According to PBEsol against the same structure relaxed again, Ta (Im-3m) (compare: structure) has a PBEsol energy relative to the lower-energy structure in its trial report of -13 meV per atom.